| Compound | Symmetry | Method | Result |
|---|---|---|---|
| PbGeP2 | I-42d | PET-OMAD-S (machine-learned potential) | unit cell volume 375.8 Å³; number of atoms in the cell 16 |
| K2MoCl6 | Fm-3m | DFT-LDA | unit cell volume 836.0 Å³; number of atoms in the cell 36 |
| Sr2P2O7 | C2/m | DFT (PBEsol) | unit cell volume (22 atoms) 322.6 Å³ |
| BaMgS2O8 | P-3m1 | r2SCAN meta-GGA | unit cell volume 168.4 Å³; number of atoms in the cell 12 |
| monoclinic CrPd₃Co₂O₆ | C2/m | DFT (PBEsol) | unit cell volume 248.1 Å³; number of formula units Z 2 |
| AlB3As4 | P-43m | DFT-LDA | unit cell volume (Z = 1) 123.5 Å³ |
| orthorhombic Ti₂MnAl | Pmma | r2SCAN meta-GGA | unit cell volume (8 atoms) 116.2 Å³ |
| orthorhombic La₂Cu₂Al₅Ga | Amm2 | r2SCAN meta-GGA | unit cell volume 389.0 Å³; number of formula units Z 2 |
| BeP2 | C2/c | r2SCAN meta-GGA | unit cell volume (48 atoms) 757.9 Å³; volume per atom 15.79 Å³ |
| rhombohedral Mg₂Hg₃SeTe₄ | R3m | PET-OMAD-S+D3(BJ) (machine-learned potential) | unit cell volume (hexagonal axes, 30 atoms) 948.3 Å³ |
| monoclinic RbTa₃O₇(O₂) | C2/m | HSE06 hybrid DFT | unit cell volume (52 atoms) 771.2 Å³ |
| tetragonal ZrTi₃C₄ | I4/mmm | SevenNet-l3i5 (machine-learned potential) | unit cell volume 176.1 Å³; number of formula units Z 2 |
| rhombohedral Ba₃Er₄O₉ | R3 | r2SCAN meta-GGA | unit cell volume (hexagonal axes) 793.4 Å³; number of atoms in the cell 48; volume per atom 16.53 Å³ |
| monoclinic Al₂Si₅O₁₃ | C2 | r2SCAN+D4 | unit cell volume (40 atoms) 522.0 Å³; volume per atom 13.05 Å³ |
| monoclinic Mo₂Pt₄Ni₃ | C2/m | r2SCAN meta-GGA | unit cell volume (18 atoms) 245.9 Å³ |
| trigonal Zn₂SeTe | P3m1 | r2SCAN meta-GGA | unit cell volume 102.6 Å³; number of formula units Z 1 |